DFT results

- orthorhombic Bi$_2$OSF$_2$ [Pmc2$_1$, No. 26]: r²SCAN+rVV10 electrons per atom (filled shells, Bi 6s) 1.8, band centre from the valence band top (filled shells, Bi 6s) -8.52 eV, electrons per atom (filled shells, Bi 6p) 1.4, band centre from the valence band top (filled shells, Bi 6p) -3.41 eV, electrons per atom (filled shells, O 2p) 5.0, band centre from the valence band top (filled shells, O 2p) -2.27 eV
- tetragonal ordered Ba$_{0.5}$Ca$_{0.5}$S [P4/nmm, No. 129]: r²SCAN+rVV10 electrons per atom (filled shells, Ba 5p) 6.0, band centre from the valence band top (filled shells, Ba 5p) -11.37 eV, electrons per atom (filled shells, S 3p) 5.5, band centre from the valence band top (filled shells, S 3p) -1.03 eV
- InUBr6 [R-3]: r²SCAN+U electrons per atom (filled shells, In 5s) 1.9, band centre from the valence band top (filled shells, In 5s) -2.24 eV, electrons per atom (filled shells, In 5p) 0.8, electrons per atom (filled shells, U 6d) 2.5, electrons per atom (filled shells, U 5f) 2.7, band centre from the valence band top (filled shells, U 5f) -1.57 eV
- Sr5Cr3O12Cl [P63]: r²SCAN+U electrons per atom (filled shells, Cr 3d) 3.9, band centre from the valence band top (filled shells, Cr 3d) -4.99 eV, electrons per atom (filled shells, Cl 3p) 5.7, band centre from the valence band top (filled shells, Cl 3p) -3.95 eV, electrons per atom (filled shells, O 2p) 5.0, band centre from the valence band top (filled shells, O 2p) -3.97 eV